| Compound | Space group | Theory | Remark | Result |
|---|---|---|---|---|
| Hf₂Ge₃Te | Cmcm, #63 | r2SCAN meta-GGA | - | total magnetic moment 0.00 μB per formula unit |
| K₂MgSe₂O₆ | R3̄m, #166 | r2SCAN meta-GGA | - | magnetic moment 0.00 μB per formula unit |
| Ga₆Ni₆Li | Immm, #71 | r2SCAN meta-GGA | - | net moment 0.00 μB/formula unit |
| TiNi6Si | P4/mmm | OFR2 | - | net magnetic moment 0.00 μB per formula unit |
| V6FeIr | Amm2 | r2SCAN meta-GGA | - | magnetic moment per formula unit 0.69 μB |
| Re₂Cu₃O₁₀ | P1̄, #2 | r2SCAN+U+rVV10 | - | magnetic moment 1.00 μB per formula unit |
| RuHfSr₃O₇ | I4mm, #107 | AM05 | doubtful: the run may have ended in a false, metastable or unconverged electronic or spin state | magnetic moment 0.00 μB per formula unit |
| ScFe₂O₄ | Imma, #74 | DFT (PBE) | - | magnetic moment per formula unit 0.48 μB |
| BeMnTe₂ | Cm, #8 | HSE06 hybrid DFT | not the ground state | total spin moment per formula unit 5.0 μB |
| Mg₃BaKAs₃ | P4/nmm, #129 | r2SCAN+rVV10 | - | net magnetic moment 0.00 μB per formula unit |
| magnesium germanium phosphide (MgGeP₂) | I4̄2d, #122 | r2SCANh | - | net moment per formula unit 0.00 μB |
| ZrVN₂Cl | F222, #22 | DFT (PBEsol) | - | net moment per formula unit 0.00 μB |
| NiHf₂As₂ | P6₃/mmc, #194 | r2SCAN meta-GGA | - | total magnetic moment per formula unit 0.00 μB |
| AuGa6Br6Cl5 | P1 | rev-vdW-DF2 | - | magnetic moment per formula unit 0.00 μB |
| GaMn₂Ti | Fm3̄m, #225 | LDA (VWN) | doubtful | magnetic moment per formula unit 3.01 μB |
| MoRb₂Cl₄Br₂ | I4/mmm, #139 | optPBE-vdW | another spin order may be lower | net magnetic moment 2.00 μB per formula unit |
| NbTa₃Se₂ | P4mm, #99 | vdW-DF-cx | - | total spin moment 0.00 μB/formula unit |
| GaMnNi₂ | I4/mmm, #139 | r2SCAN meta-GGA | - | total magnetic moment 4.74 μB per formula unit |
| manganese monoboride (MnB) | Cmcm, #63 | r2SCAN meta-GGA | - | net moment per formula unit 2.01 μB |
| WP2 | Cmc21 | r2SCAN meta-GGA | - | magnetic moment 0.00 μB/formula unit |
| TiMnSe₄ | P2/m, #10 | r2SCAN meta-GGA | the magnetic order is undecided | magnetic moment 3.04 μB/formula unit |
| Co2Ni2AlIn3 | I4mm | RPBE | another spin order may be lower | net magnetic moment 1.44 μB per formula unit |
| Fe₂MgBa₃O₉ | P3̄m1, #164 | DFT-LDA | - | net magnetic moment per formula unit 0.00 μB |
| AlFeNd₂O₆ | P2₁/m, #11 | r2SCAN+U | 4f moments left out | total spin moment per formula unit 0.00 μB |
| CuCaF₆ | R3̄, #148 | DFT (PBEsol) | another spin order may be lower | total spin moment per formula unit 1.00 μB |
| Co₄GdAs₂ | P4₂/mnm, #136 | PBE+U | another spin order may be lower | magnetic moment 4.43 μB per formula unit |
| Bi₄MoFeCa₂ | P4̄m2, #115 | DFT (PBE) | another spin order may be lower | magnetic moment 2.56 μB per formula unit |
| Pt₄CrV | Pmmm, #47 | v2-sregTM | another spin order may be lower | net moment 1.68 μB per formula unit |
| Ni(NO3)2·2H2O | P21/c | r2SCAN+U+rVV10 | the magnetic order is undecided | net moment 2.00 μB/formula unit |
| FeSn2 | Fmmm | DFT (PBEsol) | - | magnetic moment 0.00 μB/formula unit |
| ZrVGe | P-62m | r2SCAN meta-GGA | - | net magnetic moment per formula unit 0.00 μB |
| Fe₄Mn₅O₁₂ | P1̄, #2 | r2SCAN+U | - | net magnetic moment 3.00 μB/formula unit |